Calculated properties

wurtzite GaSb in P6_3mc, No. 186; SevenNet-l3i5+D3(BJ) (machine-learned potential); unit cell volume: 112.1 Å³; number of atoms in the cell: 4
Ge3N4 in Cmcm, No. 63; r2SCAN; volume of the unit cell (28 atoms): 259.3 Å³
Mn2Co4SiSb in R-3m, No. 166; rVV10; cell volume V (hexagonal axes, Z = 3): 301.6 Å³; volume per atom: 12.57 Å³
Ti4Pt4AlGe3 in P-43m, No. 215; r2SCAN; cell volume (Z = 1): 211.8 Å³
Y5C in R-3m, No. 166; r2SCAN; unit cell volume (hexagonal axes): 513.2 Å³; number of atoms in the cell: 18
Hf2ZrSi3N8 in P1, No. 1; PET-OMat-S (machine-learned potential); volume of the unit cell (14 atoms): 166.8 Å³
Ru7Co in Fm-3m, No. 225; SevenNet-l3i5 (machine-learned potential); unit cell volume: 435.7 Å³; number of atoms in the cell: 32
In5P4Sb in R3m; PET-OMat-S+D3(BJ) (machine-learned potential); cell volume (hexagonal axes): 817.9 Å³; number of formula units Z: 3
TiTa2W in F-43m; r2SCAN+rVV10; volume of the unit cell (16 atoms): 269.9 Å³
Zr2CuSi4 in Cmcm, No. 63; r2SCAN; volume of the unit cell (Z = 4): 448.0 Å³
Hf5B4N in R-3m; PBEsol; unit cell volume (hexagonal axes, 30 atoms): 395.4 Å³; volume per atom: 13.18 Å³
cubic perovskite BaPaO3; r2SCAN; unit cell volume: 90.55 Å³; number of atoms in the cell: 5
ordered Hf0.5Ti0.5O2 in P-42_1m, No. 113; MACE-MPA-0 (machine-learned potential); unit cell volume: 140.2 Å³; number of atoms in the cell: 12; volume per atom: 11.68 Å³
Ta2RuPd2 in Immm, No. 71; PBE; unit cell volume (Z = 2): 160.1 Å³
PtNi6Al in P4/mmm, No. 123; EAM (force field); conventional cell volume (8 atoms): 93.85 Å³
LaAgC in C2/m, No. 12; r2SCAN+rVV10; unit cell volume (Z = 4): 265.9 Å³